With HSE06, we obtain for Rb3PbCe2S6 (C2/m) a sizes of the largest moments within atomic spheres (Ce) of 0.65 μB.
With HSE06, we obtain for B5 Nd1 Ni1 O10 (P21/c) (remark: 4f moments left out) a sizes of the largest moments within atomic spheres (Ni) of 1.74 μB.
Calculations on RbCrVI6 (P312) with HSE06 yield a sizes of the largest moments within atomic spheres (Cr) of 3.22 μB and a sizes of the largest moments within atomic spheres (V) of 2.67 μB.
With HSE06, we obtain for Ca1 Nb1 O7 Si2 (C2) a sizes of the largest moments within atomic spheres (Nb) of 0.48 μB.